Formula  Space group  Method  Remark  Result
tetragonal NaLiSbBr4  I-4m2, No. 119  r2SCAN+rVV10  -  unit-cell volume 389.6 Å³; number of atoms in the cell 14; volume per atom 27.83 Å³
beta-PbO  Pbcm  optB86b-vdW  -  unit-cell volume 156.2 Å³; number of atoms in the cell 8; volume per atom 19.53 Å³
hexagonal Sc2SbSe  P-6m2, No. 187  PBEsol  -  unit cell volume (Z = 1) 90.01 Å³; volume per atom 22.50 Å³
hexagonal Hf2Mn3Ni  P63/mmc, No. 194  r²SCAN  -  unit cell volume (12 atoms) 186.6 Å³
trigonal Ba2GaFe3O8  P3, No. 143  MACE-MPA-0+D3(BJ) (machine-learned potential)  not the ground state  unit cell volume 237.8 Å³; number of atoms in the cell 14; volume per atom 16.98 Å³
monoclinic Al6NP2As3  Cm, No. 8  r²SCAN  -  unit-cell volume 469.4 Å³; number of formula units Z 2
cubic MgS2  Pa-3, No. 205  MACE-MPA-0+D3(BJ) (machine-learned potential)  -  unit-cell volume 224.5 Å³; number of formula units Z 4; volume per atom 18.71 Å³
tetragonal Cu3Sn  I4/mmm, No. 139  vdW-DF-cx  -  volume of the unit cell (8 atoms) 111.8 Å³
tetragonal Ni2CsSe2  I4/mmm, No. 139  PBE  -  unit cell volume (Z = 2) 234.5 Å³
monoclinic Y2CuIn3  Cm, No. 8  r²SCAN  -  volume of the conventional unit cell (12 atoms) 281.6 Å³
orthorhombic ScPdGa  Pnma, No. 62  r²SCAN  -  cell volume V 206.7 Å³; number of formula units Z 4
cubic RuSi2  Fm-3m, No. 225  LDA  -  conventional cell volume (Z = 4) 175.5 Å³
Ta2Si  I4/mcm  PET-OMAD-S (machine-learned potential)  -  cell volume V (12 atoms) 189.8 Å³
triclinic Sc4In2TeO12  P1, No. 1  r²SCAN  -  volume of the unit cell (19 atoms) 222.3 Å³; volume per atom 11.70 Å³
triclinic CuAl3O6  P-1, No. 2  r²SCAN  -  volume of the conventional unit cell (Z = 2) 178.0 Å³
antipolar orthorhombic ZrO2  -  MACE-MPA-0 (machine-learned potential)  -  conventional cell volume (Z = 8) 281.9 Å³
monoclinic CuBi2O6  C2, No. 5  PBEsol  -  unit cell volume (Z = 2) 233.9 Å³
monoclinic Na3BS3  C2/c, No. 15  r2SCAN+D3(BJ)  -  unit cell volume (28 atoms) 552.7 Å³
Au3In4Sn  P4mm  r²SCAN  -  volume of the unit cell (8 atoms) 180.9 Å³
orthorhombic TaNbNi2Pt2  Pmm2, No. 25  PBEsol  -  cell volume 170.6 Å³; number of atoms in the cell 12
tetragonal Na3LiBe4Sb4  I4mm, No. 107  PBEsol  -  conventional cell volume (24 atoms) 493.9 Å³; volume per atom 20.58 Å³
triclinic Bi12WMo3Te2O36  P1, No. 1  r²SCAN  -  conventional cell volume 736.0 Å³; number of formula units Z 1
tetragonal CdZnO2  P4/mmm, No. 123  PW91  -  unit cell volume 48.15 Å³; number of formula units Z 1
Cu3Au-type MgPt3  -  r²SCAN  -  unit-cell volume (4 atoms) 60.65 Å³